First-principles data

β-tellurium trioxide (TeO3) by r2SCAN+rVV10, harmonic -> high-to-low edge ratio of the lowest-lying vibrational band gap at the r2SCAN level (1 if no gap opens) 1.24, zero-point energy (r2SCAN) 78.9 meV per atom, entropy of lattice vibrations at 298 K at the r2SCAN level 61.6 J/(mol K); vs observed: standard entropy 63.48 J/(mol K) (298 K)
Ru2NbIn (Fm-3m) by r2SCAN+rVV10, harmonic -> high-to-low edge ratio of the lowest-lying vibrational band gap at the r2SCAN level (1 if no gap opens) 1, zero-point energy (r2SCAN) 33.3 meV per atom, entropy of lattice vibrations at 298 K at the r2SCAN level 122.0 J/(mol K)
Nb3P (I-4) by r2SCAN, harmonic -> high-to-low edge ratio of the lowest-lying vibrational band gap at the r2SCAN level (1 if no gap opens) 1.21, zero-point energy (r2SCAN) 38.8 meV per atom, entropy of lattice vibrations at 298 K at the r2SCAN level 113.2 J/(mol K)
ScBe₃N₃ (No. 194) by r2SCAN, harmonic -> high-to-low edge ratio of the lowest-lying vibrational band gap at the r2SCAN level (1 if no gap opens) 1, zero-point energy (r2SCAN) 98.5 meV per atom, entropy of lattice vibrations at 298 K at the r2SCAN level 71.4 J/(mol K)